{"compound": "LaInS2", "space_group": "R-3m", "method": "PET-MAD-S 1.6 (machine-learned potential)", "cell volume V (hexagonal axes, Z = 3) [Å³]": 405.3}
{"compound": "BaAg2As2", "space_group": "I4/mmm", "method": "r²SCAN", "volume of the unit cell (Z = 2) [Å³]": 235.4}
{"compound": "KHAs2O6", "space_group": "P21/c", "method": "r²SCAN", "volume of the conventional unit cell [Å³]": 537.6, "number of formula units Z": 4}
{"compound": "NbMnNiAl", "space_group": "#216", "method": "PBEsol", "volume of the unit cell (Z = 4) [Å³]": 207.5}
{"compound": "AlTaO4", "space_group": "#152", "method": "r²SCAN", "cell volume (18 atoms) [Å³]": 333.2}
{"compound": "CaPtAuSb2", "space_group": "P21/m", "method": "r²SCAN", "conventional cell volume (Z = 2) [Å³]": 237.0, "volume per atom [Å³]": 23.70}
{"compound": "Na2AgPbF5", "space_group": "#36", "method": "r²SCAN", "unit cell volume (36 atoms) [Å³]": 532.1}
{"compound": "PbGe3", "space_group": "#186", "method": "PET-OMat-S (machine-learned potential)", "unit-cell volume (8 atoms) [Å³]": 229.3}